Computed values

r2SCAN+SOC run on Ti2Ru3Ga in P-3m1, In substituting for Ga, 1 in 6 finished: density of states within about 0.4 eV of the Fermi energy = 0.550 states/eV per atom
HSE06 + spin-orbit coupling run on triclinic Ca₅(AsO₄)₃F apatite, n-type carriers finished: thermoelectric power (TEP) at 300 K with doping of 1e+18 per cubic centimetre = -399 μV K⁻¹, thermoelectric power (TEP) at 300 K with doping of 1e+19 per cubic centimetre = -208 μV K⁻¹, thermoelectric power (TEP) at 300 K with doping of 1e+20 per cubic centimetre = -65 μV K⁻¹
r2SCAN with HSE06 band edges run on pyrochlore La₂Hf₂O₇, V_{La} defect, in the growth limit that most favours this defect finished: defect formation energy at the valence band maximum (q = +3) = 3.57 eV, defect formation energy at the valence band maximum (q = +2) = 4.00 eV, defect formation energy at the valence band maximum (q = +1) = 4.87 eV, defect formation energy at the valence band maximum (q = 0) = 5.59 eV, defect formation energy at the valence band maximum (q = -2) = 7.46 eV, defect formation energy at the valence band maximum (q = -3) = 8.57 eV
r2SCAN run on tetragonal BaMoO₄, +0.75% (001) biaxial strain finished: strain perpendicular to the (001) plane = -0.770 %
r2SCAN+rVV10 run on Ba5InBr5 in C2/m finished: fraction of incident sunlight absorbed by an opaque specimen = 77 %, light transmittance τv of a 10 nm layer = 71 %, spectral extent of optical hyperbolicity = 0.00 eV, interband ε2 averaged over 800–2500 nm = 7.4
r2SCAN+rVV10 run on CdS in R3m, at 300 K finished: cutoff frequency for 50% of the phonon heat transport in 100 nm grains = 50 cm^-1, cutoff frequency for 90% of the phonon heat transport in 100 nm grains = 114 cm^-1
r2SCAN run on Y2Ni2Ge in C2/c finished: imaginary part of the interband dielectric function at 3 eV = 11, imaginary part of the interband dielectric function at 5 eV = 7.5
r2SCAN run on ordered BaMgSn₀.₅Si₀.₅ in P4mm finished: L* = 76, redness (a*) = 0.00, b* coordinate in CIELAB colour space = 3, CIELAB chroma = 3
r2SCAN+rVV10 run on Tl₂ZrS₃ in P2₁/m finished: rms vibrational amplitude of Tl in the a direction at 298 K = 0.164 Å, Tl rms displacement from equilibrium along b, ⟨u_b²⟩^(1/2), at 298 K = 0.149 Å, root mean square atomic displacement (Tl, ∥ c, 298 K) = 0.154 Å, rms vibrational amplitude of Zr in the a direction at 298 K = 0.104 Å, Zr rms displacement from equilibrium along b, ⟨u_b²⟩^(1/2), at 298 K = 0.087 Å, root mean square atomic displacement (Zr, ∥ c, 298 K) = 0.105 Å
r2SCAN run on La₃Cu₂Sn₃ in Cmcm finished: plasma frequency ωp = 1.85 eV, Fermi velocity vF (rms) = 2.71 ×10⁵ m/s, electrical resistivity times electron MFP = 43.2 ×10⁻¹⁶ Ω m², ωp,min = 1.55 eV, maximum plasma energy ħω_p = 2.06 eV, electrical resistivity times electron mean free path (ρ·λ) for transport along the best axis = 34.3 ×10⁻¹⁶ Ω m²
r2SCAN+rVV10 run on SbSeBr in Pnma finished: energy separation between the two highest valence bands = 0.35 eV
r2SCAN+rVV10 run on RhSb₃S₈ in R-3m finished: maximum phonon frequency = 351 cm^-1, first moment of the normalized phonon density of states = 198 cm^-1, TD derived from the average phonon frequency = 379 K, maximum phonon gap = 0 cm^-1, phonon zero-point energy EZP = 36.8 meV/atom, constant-volume specific heat capacity at 298 K = 0.379 J/g·K
r2SCAN+rVV10 and r2SCAN run on C₆H₆NO₆PZn in P2₁/m finished: band center of the strongest IR absorption = 2589 cm^-1, IR intensity of the most intense mode = 4536 km/mol, total infrared intensity = 12606 km/mol, highest polar LO phonon frequency = 3566 cm^-1
GFN1-xTB (tight binding) run on ordered W₀.₂₅Mo₀.₇₅S₀.₂₅Se₁.₇₅ in P3m1, at 3 GPa finished: minimum optical phonon frequency ω_min at the Γ point (imaginary modes negative) = 18.73 cm^-1
r2SCAN+rVV10 run on C₁₄H₁₄Br₂NbO₄ in C2/c finished: niobium 4d occupation number per atom = 3.3, occupied Nb 4d band centre relative to the VBM = -2.74 eV, hydrogen 1s occupation number per atom = 0.7, occupied H 1s band centre relative to the VBM = -6.87 eV, carbon 2p occupation number per atom = 2.7, occupied C 2p band centre relative to the VBM = -6.14 eV
r2SCAN+rVV10 run on MgIn2Te4 in R-3m finished: crystal density = 6.05 g/cm3, signed distance to the hull of all other phases (positive above) = 84 meV/atom, cohesive energy (E_coh) = 2.97 eV atom⁻¹, total DOS at the Fermi energy = 0.14 per eV per atom; vs measured: MgIn2Te4 (β-Cu2HgI4 type, I-42m): density = 5.39 g/cm³
HSE06 run on MgPtNiAl in F-43m finished: calculated bandgap energy = 0.00 eV
r2SCAN run on YNbN₂ in P6₃/mmc finished: root-mean-square displacement of Y along one axis at 0 K = 0.032 Å, root-mean-square displacement of Nb along one axis at 0 K = 0.029 Å, root-mean-square displacement of N along one axis at 0 K = 0.050 Å
r2SCAN run on Sr₃Ir₂Ge₄ in C2/m finished: wavelength of the reflectance dip = 420 nm, reflectivity at the dip wavelength = 37 %
r2SCAN run on HfBe₅ in P6/mmm (remark: metallic, and in good metals electrons carry most of the heat) finished: carrier thermal conductivity at 300 K according to the Wiedemann–Franz law = 27 W/mK, bulk-to-shear modulus ratio = 1.08, longitudinal acoustic velocity = 7.00 km/s, transverse wave speed cT = 4.50 km/s, average speed of sound = 4.95 km/s, θD = 681 K, glass limit of κ_lat = 1.9 W/mK
r2SCAN+SOC run on PdSbF6 in Fm-3m, neutral Pd interstitial, 32-atom cell finished: density of states within about 0.4 eV of the Fermi energy = 0.742 states/eV per atom
HSE06 run on ZrRuSb in F-43m, (110) slab, 6.6 Å thick finished: density of states within about 0.2 eV of the Fermi energy = 0.663 states/eV per atom
r2SCAN with HSE06 band edges run on alpha-Ga₂O₃ in R-3c, V_{Ga} defect, in the growth limit that most favours this defect finished: formation energy for EF in the middle of the band gap = 4.62 eV
r2SCAN run on Nb₂Co₃Rh₃ in Pmmm finished: R at λ = 450 nm = 65 %, R at λ = 550 nm = 66 %, R at λ = 633 nm = 64 %, R at λ = 650 nm = 64 %